Computed values

Zn2Cu7Mg3 [#166] by r2SCAN meta-GGA -> bulk modulus 105 GPa
Fe0.72Si0.18P0.1 metallic glass by r2SCAN meta-GGA (remark: a learned potential made the glass) -> density 6.832 g/cm³, mean coordination 12.165, mean bond length 2.553 Å, formation energy -0.131 eV/atom
a-Zr0.83Ba0.17O1.83 by r2SCAN+rVV10 (remark: a learned potential made the glass; this method failed its lab check; its conductivities tend to be low) -> Allen-Feldman thermal conductivity at 300 K 0.830 W/(m K), thermal diffusivity at 300 K 0.363 mm²/s
Zn5MgSe6 [#146] by MACE-MPA-0 (machine-learned potential) -> volume 24.3 Å³ per atom
CuCo3Sc2 (02-21) surface [#166] by r2SCAN meta-GGA -> surface energy 2.00 J/m²
LuS2 [#12] by MACE-MPA-0 (machine-learned potential) -> formation energy -1.68 eV per atom
TeSe2 [C2], at 300 K by r2SCAN+rVV10 -> lattice thermal conductivity within one 100 nm grain (a) 0.83 W/(m K), lattice thermal conductivity within one 100 nm grain (b) 1.3 W/(m K), lattice thermal conductivity within one 100 nm grain (c) 2.7 W/(m K)
K2Cu2NiF6 [C2/m] by r2SCAN+U shifted to the HSE06 gap -> refractive index at long wavelengths 1.57, electronic permittivity 2.48, refractive index at 589 nm 1.60, birefringence at long wavelengths 0.102, birefringence at 589 nm 0.124, Abbe number 25
Rh2Mn2Sb [#115] by r2SCAN meta-GGA -> volume 15.3 Å³ per atom
AgCu2Ti3S8 [#166] by N12 -> volume 17.6 Å³ per atom
Rb2HfO3 [P21/m] by r2SCAN0 -> magnetic moment 0.00 μB per atom
Cs2VO9S2 [#9] by r2SCAN+U+rVV10 -> computed least direct gap 2.94 eV
Na4KI5 [#71] by r2SCAN+rVV10 -> hole mass (along a) 1.5 m_e, hole mass (along b) 2.0 m_e, hole mass (along c) 3.1 m_e
ZrSeCl [#59] by r2SCAN+rVV10 -> resistivity times mean free path along worst axis 260 ×10⁻¹⁶ Ω m²
La2BaS4 [#63] by r2SCAN+rVV10 -> elastic constant (C11) 110 GPa, elastic constant (C12) 42.6 GPa, elastic constant (C13) 35.0 GPa, elastic constant (C22) 88.6 GPa, elastic constant (C23) 49.2 GPa, elastic constant (C33) 78.5 GPa
bixbyite In2O3 [Ia-3], C on O's site next to Ge on In's site by r2SCAN meta-GGA (remark: the host may rearrange around C_O–Ge_In(+7); C_O–Ge_In(+7) may not be converged; C_O(+6) may not be converged) -> binding energy (positive if they attract) (C_O(+6) + Ge_In(+1) → C_O–Ge_In(+7)) -1.46 eV